DFT results

| Formula | Space group | Functional | Remark | Result |
|---|---|---|---|---|
| TaNbMoP3 | P3m1 | PBE | - | unit cell volume 92.83 Å³; number of formula units Z 1 |
| SiI4 | I-42m | rev-vdW-DF2 | - | cell volume (Z = 2) 442.6 Å³ |
| Mn2OsSn | F-43m | LDA | doubtful | cell volume V (16 atoms) 219.2 Å³; volume per atom 13.70 Å³ |
| HfZrMoN2 | R3m | PBEsol | - | unit cell volume (hexagonal axes) 191.8 Å³; number of formula units Z 3 |
| SrNi2As2 | P-3m1 | HSE06 | - | cell volume (Z = 1) 95.78 Å³; volume per atom 19.16 Å³ |
| MgIrPdGa | Pmmm | r2SCAN | - | conventional cell volume 57.60 Å³; number of atoms in the cell 4 |
| AgAu3In | P21/m | r2SCAN | - | cell volume 182.5 Å³; number of formula units Z 2 |
| Pd8CuAu3 | P1 | r2SCAN | - | cell volume V 183.8 Å³; number of atoms in the cell 12 |